Simulation summary

PbTa2V2O11 [R-3m, rhombohedral] | r2SCAN meta-GGA | dE_g/dP: 11.9 meV/GPa | calculated dE_g/d ln V: -1.25 eV | calculated derivative of the smallest direct gap with respect to ln V: -1.29 eV | K: 105 GPa
Cu10La20Ta19Zr51 metallic glass | r2SCAN meta-GGA (remark: a learned potential made the glass; the alloy has partly unmixed) | mass density ρ_m: 8.00 g/cm³
LiWP2O7 (021) surface [C2, monoclinic] | r²SCAN+U (remark: may be polar) | surface energy: 1.1 J/m²
AgAsOS [P2_1, monoclinic] | r2SCAN meta-GGA | energy above hull (E_hull): 46 meV atom⁻¹ | cohesive energy of the solid: 3.46 eV atom⁻¹ | crystallographic density D_x: 4.63 g/cm³
TiInO3 [P-1, triclinic], statistically disordered mixed crystal | r²SCAN+U | ΔE_mix: 27.0 meV atom⁻¹ | solid-solution interaction parameter W: 0.270 eV per shared site | crystallographic density D_x: 5.92 g/cm³ | relative volume deviation from Vegard's law: 0.4 %
ScMgPd4In2 [R-3m, rhombohedral] | r2SCAN meta-GGA | width of the photon-energy range with hyperbolic dispersion: 0.00 eV | average imaginary part of the interband relative permittivity (800–2500 nm): 30
Rb2Cu(CO3)2 [C2/m, monoclinic] | HSE06 hybrid DFT | calculated bandgap energy: 3.7 eV
TiGe2 (001)/CaSe (100) | r²SCAN+rVV10 with HSE06 band edges (remark: this method failed a lab check: a barrier's change between two metals on one substrate) | n-type SBH: 1.02 eV | p-type SBH: 1.83 eV
MgHgZn2S4 [I-42m, tetragonal] | r2SCAN meta-GGA | CBM effective mass: 0.21 m_e
RbCdInCl6 [P312, trigonal] | r²SCAN+rVV10 shifted to the HSE06 gap | refractive index extrapolated to infinite wavelength: 1.69 | ε_∞: 2.85 | n at 589 nm: 1.71 | double refraction at long wavelengths: 0.011 | Δn(589 nm): 0.013 | Abbe number: 39
Y3Zr2Sb3 [P6_3/mcm, hexagonal] | r²SCAN+rVV10 | imaginary part of the dielectric constant due to interband transitions at 3 eV: 10 | imaginary part of the dielectric constant due to interband transitions at 5 eV: 11
Ga4NP2As [P3m1, trigonal] | SG4 | V/N: 18 Å^3/atom